Formula  Space group  Case  Method  Remark  Result
LaIr2B2C  #139  (112) face  the study of adsorption in HSE06+D4 (starting from r²SCAN's structures)  -  H* adsorption energy ΔE_ads (hybrid DFT, HSE06+D4) -1.18 eV; S* adsorption energy ΔE_ads (hybrid DFT, HSE06+D4) -2.82 eV; difference in adsorption energies ΔE_ads(H) − ΔE_ads(S) from D4-corrected HSE06 1.64 eV
chalcopyrite CuAlTe2  -  (102) face, CuAlTe2 termination above CuAlTe2  r²SCAN+rVV10  -  outward displacement of the outermost Al atoms relative to the slab centre -0.75 Å; outward displacement of the outermost Cu atoms relative to the slab centre -0.60 Å
defect wurtzite C2HN3  -  T = 600 K  r²SCAN  -  lattice thermal conductivity 49 W/mK; lattice thermal diffusivity 10 mm²/s; isochoric heat capacity per unit volume 4.74 MJ/(m³ K)
Tl2Sn3Se6  #12  -  r²SCAN+rVV10  -  plasma frequency ω_p 2.35 eV; Fermi velocity v_F (rms) 3.36 ×10⁵ m/s; ρλ 32.0 ×10⁻¹⁶ Ω m²; minimum plasma energy ħω_p 2.02 eV; largest principal plasma frequency 2.81 eV; ρλ product along the best axis 22.8 ×10⁻¹⁶ Ω m²
BaPt3Ga5  #63  -  r²SCAN  -  electronic density of states at the Fermi level N(E_F) 0.37 per eV per atom
Ba2SrGa2O6  #139  -  HSE06  -  calculated E_g (direct) 3.23 eV; calculated fundamental gap including spin–orbit effects 2.65 eV
La6IrO12  #148  under uniaxial strain of +0.8% in the [0001] direction  r²SCAN  -  magnetic moment 0.16 μB/atom
Ta11W  #65  (001) biaxial strain, ε = +1.5%  r²SCAN  -  d_max from W to its first coordination shell 2.847 Å; lattice strain perpendicular to the (001) planes -1.635 %
Sr6Mn3RuO14  Amm2  -  r²SCAN+U  -  magnetic moment 0.00 μB/atom
SrLaCuS3  Pnma  at 300 K  r²SCAN  -  lattice thermal conductivity 2.3 W/mK; phonon thermal conductivity of the isotopically pure crystal 2.3 W/mK; phonon thermal conductivity for a grain size of 100 nm 1.7 W/mK; lattice thermal diffusivity 1.3 mm²/s; isochoric heat capacity per unit volume 1.73 MJ/(m³ K); heat-capacity-weighted anharmonic linewidth-to-frequency ratio in percent 2.8
α-Y2Si2O7  #2  -  r²SCAN  -  root-mean-square displacement of Y along one axis at 0 K 0.037 Å; root-mean-square displacement of Si along one axis at 0 K 0.040 Å; root-mean-square displacement of O along one axis at 0 K 0.056 Å
Heusler Pd2ZrAl  Fm-3m  on the r2SCAN structure  RPA  from hcp Zr  heat of formation -0.83 eV per atom